CsPb2CeCl8 (space group P2/m)
functional: r2SCAN+U
E above hull: 81 meV per atom
density: 3.83 g/cc

Cu2O(SeO4) (space group C2/c)
functional: r2SCAN+U
Néel temperature: 45 K
magnetic transition temperature (MFA): 67 K
Curie-Weiss temperature θ_CW: -28 K
magnon bandwidth: 45 meV
spin-wave velocity v_sw (maximum): 11 km/s
minimum spin-wave velocity: 3.9 km/s

ordered Ga0.5Al0.5N (space group P-4m2), at a pressure of 7.5 GPa
functional: M05
calculated min. direct gap: 5.366 eV

RbK3Zn2Sn2 (space group Pm)
functional: r2SCAN
E above hull: 2 meV per atom
E_coh: 1.84 eV atom⁻¹
density: 3.25 g/cc
formation energy per atom including spin-orbit coupling: -0.245 eV atom⁻¹

Sr2Cu4Sb3As (space group P-4m2)
functional: r2SCAN
intensity reflection coefficient at 450 nm: 44 %
intensity reflection coefficient at 550 nm: 35 %
intensity reflection coefficient at 633 nm: 30 %
intensity reflection coefficient at 650 nm: 31 %

Nd2TeS2 (space group P-3m1)
functional: HSE06
remark: 4f levels left out
calculated smallest direct band-gap energy E_g,dir: 2.75 eV
calculated energy gap including spin-orbit interaction: 2.28 eV
calculated minimum direct band gap with spin-orbit coupling: 2.64 eV

La2PdPtSb2 (space group P3m1)
functional: r2SCAN+rVV10
interband contribution to ε_2 at 0.5 eV: 6.1
interband contribution to ε_2 at 0.75 eV: 3.3
interband contribution to ε_2 at 1 eV: 3.3
interband contribution to ε_2 at 1.25 eV: 19
interband contribution to ε_2 at 1.5 eV: 34
interband contribution to ε_2 at 2 eV: 19

Ba4RhPd (space group P2_1/c)
functional: r2SCAN
density: 4.89 g/cc

C8H12F6N3P (space group P-1)
functional: r2SCAN+rVV10
phosphorus electric field gradient (V_zz): -0.154 ×10²¹ V/m²
phosphorus electric field gradient (EFG) asymmetry parameter: 0.18

Sc2C(01-11)/hexagonal GaN(10-10)
functional: r2SCAN+rVV10
minimum atom–atom distance between film and substrate: 2.08 Å
interface dipole barrier: -0.885 eV

baddeleyite-type HfO2, nearest-neighbor Y_Hf–C_O pair
functional: PBE0
transition level ε(+3/+2) measured from the VBM: 2.99 eV
transition level ε(+2/0) measured from the VBM: 3.50 eV
transition level ε(0/-2) measured from the VBM: 3.77 eV
transition level ε(-2/-3) measured from the VBM: 4.05 eV

ordered Sr0.8Ca0.2Te (space group I4/mmm), T/K = 600
functional: r2SCAN+rVV10
κ_L ∥ a (within one 100 nm grain): 2.9 W/mK
single-grain lattice thermal conductivity κ_l (b axis, 100 nm grain): 2.9 W/mK
lattice thermal conductivity along the c axis within a single 100 nm grain: 2.0 W/mK

CaSn2F6 (space group P-1)
functional: r2SCAN+rVV10 shifted to the HSE06 gap
RI (long-wavelength limit): 1.77
clamped-ion dielectric permittivity ε(∞): 3.13
589 nm refractive index: 1.82
long-wavelength Δn: 0.057
birefringence Δn at 589 nm: 0.075
Abbe number V_d: 22

RhPtSb2 (space group P-3m1)
functional: PBEsol+SOC
energy below which phonons contribute half of the electrical resistivity at 77 K: 7.6 meV

SrZn4Si2 (space group Cmmm)
functional: r2SCAN
⟨ε_2^inter⟩ (800–2500 nm): 19

Ca2Au2Pb (space group P4/mbm), (100) surface plane, Pb termination above Au
functional: r2SCAN
workfunction: 4.06 eV

Sc5Mg2Ir2Pd (space group P4/mbm)
functional: r2SCAN
colour parameter L*: 77
a* value: 2
b*: 6
chroma C*: 7

CdZrZn2 (space group P4/mmm), in the MgZrZn2 lattice
functional: PBEsol
lowest zone-centre optic mode frequency (negative when imaginary): 96.86 1/cm

RhPd (space group I4_1/amd)
functional: r2SCAN
electronic DOS in a window of about ±0.2 eV centered on the Fermi energy: 1.661 states/eV per atom
mean magnitude of the group velocity on the Fermi surface: 3.122 10⁵ m/s

AgIn3 (space group Pm-3m), start: r²SCAN
functional: G0W0@r2SCAN
inelastic lifetime τ of 2 eV electrons in the G0W0 approximation: 14.2 fs
electron inelastic mean free path λ at 2 eV in the G0W0 approximation: 20.1 nm
G0W0 quasiparticle lifetime of holes 2 eV below the Fermi level: 10.3 fs
G0W0 hole inelastic mean free path at 2 eV: 13.1 nm
electron inelastic mean free path λ at 5 eV in the G0W0 approximation: 4.2 nm

Sr4Pb4FeAl3V4O24 (space group P-43m)
functional: r2SCAN
bulk modulus B: 174 GPa

CsPuO4 (space group P21/c), temperature: 300, mass of: Cs, mass: 204.0
functional: Boltzmann equation in PET-OMat, on a structure that the potential relaxed and DFT didn't, with Cs's mass set to 204
remark: without scattering by spins
average κ_L at 300 K (MLIP, BTE, one element's mass modified): 1.03 W/mK
largest eigenvalue of the κ_l tensor at 300 K (Peierls–Boltzmann equation, machine-learned force field, mass of one species rescaled): 1.48 W/mK
phonon thermal conductivity κ_ph in the lowest-κ direction at 300 K, from the Boltzmann equation with an ML potential and a modified mass for one element: 0.29 W/mK
ratio of κ_ph along the most conductive direction to that along the least conductive at 300 K with one element assigned a different mass (Boltzmann transport, ML force field): 5.17
average κ_L at 300 K without isotope scattering (MLIP, BTE, one element's mass altered): 1.03 W/mK
a-axis phonon thermal conductivity κ_ph at T = 300 K (Boltzmann transport, machine-learned force field, one element's mass artificially changed): 0.29 W/mK

ordered Hf0.5Ti0.5Al (space group P4/mmm), +4.5% shear, axes [001] and [110]
functional: MS-PBEl
calculated electronic band gap: 0.00 eV

LaMnInTe3 (space group Cmcm)
functional: r2SCAN+rVV10
Mn spin moment magnitude (with SOC): 4.27 μ_B

KSn2I4Br (space group I4/mcm)
functional: HSE06
calculated electronic band gap: 2.53 eV

Al5PAs2Sb2 (space group Imm2)
functional: r2SCAN
electron effective mass: 0.25 m0

C28H32NiP2S2 (space group P-1)
functional: r2SCAN+rVV10
effective electron mass at 10° to the [01−1] direction: 8.4 m0
effective electron mass at 8° to the [011] direction: 12 m0
electron mass in a direction 10° away from the perpendicular to the b–c plane: 27 m0

Mg2PtPd3 (space group Cmmm), (001) biaxial strain, ε = +1.5%
functional: r2SCAN+SOC
volume: 15.5 Å3/atom

Ca2Au2Ga3 (space group C2/m)
functional: r2SCAN
Ca 3d partial density of states at the Fermi level per eV per Ca atom: 0.43
Au 5d partial density of states at the Fermi level per eV per Au atom: 0.088
Ga 4s partial density of states at the Fermi level per eV per Ga atom: 0.052
Ga 4p partial density of states at the Fermi level per eV per Ga atom: 0.45

ErScS3 (space group Pnma), (001) surface plane
functional: r2SCAN
γ_surf: 0.88 J/m^2

Fm-3m InTe(110) on R3m GeTe(11-20)
functional: r2SCAN+rVV10
remark: this method failed a lab check: work of separation
work of separation: 0.83 J/m^2

GaBP2 (space group P3m1), uniaxially strained by +2% along [1-100]
functional: PBEsol
volume: 15.8 Å3/atom